Simulation summary

According to DFT-r2SCAN, rhombohedral Al6Ge5 in R-3c, rhombohedral has a band gap's slope at 300 K of -0.49 meV/K, a band gap's zero point shift of -66 meV, a band gap's shift at 300 K of -173 meV, a band gap's change from 0 to 300 K of -107 meV and a mean electronic permittivity of 27.40.
At the DFT-r2SCAN level, tetragonal silver aluminum telluride (AgAlTe2) in I-42d, tetragonal shows a band gap's slope at 300 K (by thermal expansion) of -0.09 meV/K, a band gap's zero point shift (by thermal expansion) of -18 meV and a band gap's shift at 300 K (by thermal expansion) of -33 meV.
At the DFT-r2SCAN level, clinopyroxene ZnSiO3 in C2/c shows a band gap's slope at 300 K (by vibrations at a fixed lattice) of -0.85 meV/K, a band gap's zero point shift (by vibrations at a fixed lattice) of -564 meV and a band gap's shift at 300 K (by vibrations at a fixed lattice) of -708 meV.
According to DFT-r2SCAN, orthorhombic copper thiophosphate (Cu3PS4) in Pmn2_1, orthorhombic has a band gap's slope at 300 K (by vibrations at a fixed lattice) of -0.43 meV/K, a band gap's zero point shift (by vibrations at a fixed lattice) of -110 meV and a band gap's shift at 300 K (by vibrations at a fixed lattice) of -183 meV.